Calculated properties

When C-type Sc₂O₃ is calculated with r2SCAN shifted to the HSE06 gap, the refractive index n (λ → ∞) is 1.98, the high-frequency dielectric constant ε_∞ is 3.91, the refractive index n (λ = 589 nm) is 2.01, the Abbe's number is 41, the E_onset (direct absorption, α = 1/μm) is 6.26 eV and the calculated absorption onset energy minus bandgap is 0.56 eV. Experimentally, Sc2O3 (Ia-3) has a refractive index of 1.9943 (cubic, at 589 nm) and an electronic permittivity of 4 (square of refractive index). When rhombohedral TaNbAuC (space group R3m) is calculated with r2SCAN, the imaginary part of the interband dielectric function at 3 eV is 15 and the imaginary part of the interband dielectric function at 5 eV is 8.6. When Ni4In3Sn2Sb (space group P3m1) (-3.6% biaxial strain in the (0001) plane) is calculated with WC, the calculated band gap E_g is 0.00 eV. When BaFe2H6 (space group P6/mmm) is calculated with r2SCAN, the reflectance at a wavelength of 450 nm is 20 %, the reflectance at a wavelength of 550 nm is 24 %, the reflectance at a wavelength of 633 nm is 28 % and the reflectance at a wavelength of 650 nm is 29 %. When monoclinic Rb₂Li₂SnO₄ (space group C2/m) is calculated with r2SCAN, the formation energy relative to the convex hull is 18 meV atom⁻¹, the cohesion energy is 3.97 eV/atom, the density is 4.99 g/cc and the energy of formation including the spin-orbit interaction is -1.827 eV/atom. When La3Au8Al3 (space group C2/m) is calculated with r2SCAN, the Fermi-level DOS including spin-orbit effects is 0.46 per eV per atom. When Sr2MgBiP (space group Cmc21) is calculated with r2SCAN+rVV10 and r2SCAN, the electron–LO-phonon coupling constant α_e is 0.904, the conduction-band polaron binding energy is 22 meV, the polaronic electron mass is 0.42 mₑ, the hole Fröhlich parameter α_h is 0.839, the stabilisation energy of the hole polaron is 20 meV and the hole effective mass including the polaron correction is 0.34 mₑ. When LaMg2Ir2 (space group I4/mmm) is calculated with r2SCAN, the imaginary part of the interband dielectric function at 3 eV is 17 and the imaginary part of the interband dielectric function at 5 eV is 5.6.